DFT results

According to DFT (r2SCAN), ZnTeO₄ [Pnc2, orthorhombic] has a static dielectric constant κ of 14.1.
At the DFT (r2SCAN) level, NiPO4 [Cmcm] shows a Curie temperature TC of 95 K, a mean-field ordering temperature of 147 K, a Weiss constant θ of 147 K and a bandwidth of the spin-wave dispersion of 74 meV.
According to r2SCAN + SOC, conduction electrons in double perovskite strontium magnesium molybdenum oxide [I4/m, tetragonal] has a Seebeck coefficient (1e+18 cm⁻³ doping, 300 K) of -633 μV K⁻¹, a Seebeck coefficient (1e+19 cm⁻³ doping, 300 K) of -436 μV K⁻¹, a Seebeck coefficient (1e+20 cm⁻³ doping, 300 K) of -246 μV K⁻¹ and a Seebeck coefficient (1e+21 cm⁻³ doping, 300 K) of -101 μV K⁻¹.
At the DFT (r2SCAN) level, Ba2SrBiO6 [R-3] shows a Bi–O nearest-neighbor distance of 2.10 Å, a Sr–O nearest-neighbor distance of 2.43 Å and a Ba–O nearest-neighbor distance of 2.69 Å.
At the r2SCAN+rVV10 level, TiCoGe [P6̄2m, hexagonal] shows a magnetic moment per atom of 0.17 μB/atom.
At the DFT (r2SCAN) level, the (110) surface plane of CoSbS (cobalt sulfoantimonide) [P2₁3, cubic] (half a layer of S termination above Co) shows a vacuum work function of 5.07 eV.
At the hybrid DFT (HSE06) level, BaSrTe4 [P4/nbm] shows a calculated energy band gap of 1.00 eV.
According to HISS+SOC, La₃CAs [Pm3̄m, cubic] (same cell size and shape as La₃CSb) has a near-Fermi-level density of states (DOS, window half-width ≈ 0.2 eV) of 0.584 states/eV per atom.